Boltzmann equation in r2SCAN run on monoclinic CaF8In2 in C2/m, no. 12 finished: coherence fraction κC/(κP + κC) at 300 K from r2SCAN BTE calculations = 20.00 %, ratio of κL in the most conductive direction to that in the least conductive at 300 K (Boltzmann transport, r²SCAN) = 1.65, lowest directional κL at 300 K (r2SCAN, phonon BTE) = 1.67 W/(m·K), mean fractional phonon linewidth at T = 300 K from r²SCAN Boltzmann transport calculations = 5.50 %, Tr(κL)/3 (r2SCAN, T = 300 K) = 2.31 W/(m·K)
Boltzmann equation in r2SCAN+rVV10 run on monoclinic ordered Hg0.5Cd0.5O in C2/m, no. 12 finished: coherence fraction κC/(κP + κC) at 300 K from r2SCAN BTE calculations = 1.54 %, ratio of κL in the most conductive direction to that in the least conductive at 300 K (Boltzmann transport, r²SCAN) = 2.26, lowest directional κL at 300 K (r2SCAN, phonon BTE) = 5.59 W/(m·K), mean fractional phonon linewidth at T = 300 K from r²SCAN Boltzmann transport calculations = 2.51 %, r²SCAN+rVV10 κl,avg at T = 300 K = 8.95 W/(m·K)
Boltzmann equation in r2SCAN run on rhombohedral AlPSZn in R3m, no. 160 finished: coherence fraction κC/(κP + κC) at 300 K from r2SCAN BTE calculations = 0.00 %, ratio of κL in the most conductive direction to that in the least conductive at 300 K (Boltzmann transport, r²SCAN) = 1.17, lowest directional κL at 300 K (r2SCAN, phonon BTE) = 19.44 W/(m·K), mean fractional phonon linewidth at T = 300 K from r²SCAN Boltzmann transport calculations = 0.90 %, Tr(κL)/3 (r2SCAN, T = 300 K) = 21.6 W/(m·K)
Boltzmann equation in r2SCAN run on HoAsO4 in I41/amd finished: coherence fraction κC/(κP + κC) at 300 K from r2SCAN BTE calculations = 3.00 %, ratio of κL in the most conductive direction to that in the least conductive at 300 K (Boltzmann transport, r²SCAN) = 1.28, lowest directional κL at 300 K (r2SCAN, phonon BTE) = 10.16 W/(m·K), mean fractional phonon linewidth at T = 300 K from r²SCAN Boltzmann transport calculations = 1.30 %, Tr(κL)/3 (r2SCAN, T = 300 K) = 11.1 W/(m·K)
Boltzmann equation in r2SCAN run on monoclinic OsSbSe in P21/c, no. 14 finished: coherence fraction κC/(κP + κC) at 300 K from r2SCAN BTE calculations = 0.49 %, ratio of κL in the most conductive direction to that in the least conductive at 300 K (Boltzmann transport, r²SCAN) = 1.23, lowest directional κL at 300 K (r2SCAN, phonon BTE) = 19.32 W/(m·K), mean fractional phonon linewidth at T = 300 K from r²SCAN Boltzmann transport calculations = 0.24 %, Tr(κL)/3 (r2SCAN, T = 300 K) = 21.2 W/(m·K)
Boltzmann equation in r2SCAN run on BeAl2SiO6 in P21/c finished: coherence fraction κC/(κP + κC) at 300 K from r2SCAN BTE calculations = 3.14 %, ratio of κL in the most conductive direction to that in the least conductive at 300 K (Boltzmann transport, r²SCAN) = 1.50, smallest principal value of the lattice thermal conductivity tensor at 300 K calculated with the r²SCAN functional = 22.0 W/(m·K), mean fractional phonon linewidth at T = 300 K from r²SCAN Boltzmann transport calculations = 0.62 %, average lattice thermal conductivity at 300 K from the Boltzmann transport equation with r2SCAN = 26.45 W/(m·K)
Boltzmann equation in r2SCAN+rVV10 run on orthorhombic AgCd2GaS4 in Pmn21, no. 31 finished: coherence fraction κC/(κP + κC) at 300 K from r2SCAN BTE calculations = 6.03 %, ratio of κL in the most conductive direction to that in the least conductive at 300 K (Boltzmann transport, r²SCAN) = 1.17, lowest directional κL at 300 K (r2SCAN, phonon BTE) = 1.62 W/(m·K), mean fractional phonon linewidth ⟨Γ/ω⟩ at T = 300 K from vdW-corrected r²SCAN = 2.2 %, average lattice thermal conductivity at 300 K from the Boltzmann transport equation with r2SCAN = 1.77 W/(m·K)
Boltzmann equation in r2SCAN run on cubic Cu6MnSe8Ta in F-43m, no. 216 finished: coherence fraction κC/(κP + κC) at 300 K from r2SCAN BTE calculations = 2.12 %, mode-averaged phonon linewidth normalized by frequency at 300 K with the r2SCAN meta-GGA = 2.9 %
Boltzmann equation in r2SCAN+rVV10 run on tetragonal AgTe2Y in P-421m, no. 113 finished: coherence fraction κC/(κP + κC) at 300 K from r2SCAN BTE calculations = 14.56 %, ratio of κL in the most conductive direction to that in the least conductive at 300 K (Boltzmann transport, r²SCAN) = 1.01, lowest directional κL at 300 K (r2SCAN, phonon BTE) = 1.13 W/(m·K), mean fractional phonon linewidth at T = 300 K from r²SCAN Boltzmann transport calculations = 4.66 %, average lattice thermal conductivity at 300 K from the Boltzmann transport equation with r2SCAN = 1.13 W/(m·K)
Boltzmann equation in r2SCAN+rVV10 run on LiZnSb in P63mc finished: coherence fraction κC/(κP + κC) at 300 K from r2SCAN BTE calculations = 7.58 %, ratio of κL in the most conductive direction to that in the least conductive at 300 K (Boltzmann transport, r²SCAN) = 1.22, lowest directional κL at 300 K (r2SCAN, phonon BTE) = 2.20 W/(m·K), mean fractional phonon linewidth at T = 300 K from r²SCAN Boltzmann transport calculations = 5.44 %, average lattice thermal conductivity at 300 K from the Boltzmann transport equation with r2SCAN = 2.36 W/(m·K), average lattice thermal conductivity at 300 K for a grain size of 20 nm (r2SCAN+rVV10) = 1.36 W/(m·K)
Boltzmann equation in r2SCAN run on In6TeO12 in R-3 finished: coherence fraction κC/(κP + κC) at 300 K from r2SCAN BTE calculations = 10.00 %, ratio of κL in the most conductive direction to that in the least conductive at 300 K (Boltzmann transport, r²SCAN) = 1.31, lowest directional κL at 300 K (r2SCAN, phonon BTE) = 4.74 W/(m·K), mean fractional phonon linewidth at T = 300 K from r²SCAN Boltzmann transport calculations = 2.40 %, average lattice thermal conductivity at 300 K from the Boltzmann transport equation with r2SCAN = 5.23 W/(m·K), direction-averaged κL (r2SCAN, 300 K, 20 nm grains) = 2.05 W/(m·K)
Boltzmann equation in r2SCAN run on AgGaTeSe in I212121 finished: coherence fraction κC/(κP + κC) at 300 K from r2SCAN BTE calculations = 16.00 %, ratio of κL in the most conductive direction to that in the least conductive at 300 K (Boltzmann transport, r²SCAN) = 1.14, lowest directional κL at 300 K (r2SCAN, phonon BTE) = 0.67 W/(m·K), mean fractional phonon linewidth at T = 300 K from r²SCAN Boltzmann transport calculations = 5.40 %, Tr(κL)/3 (r2SCAN, T = 300 K) = 0.71 W/(m·K)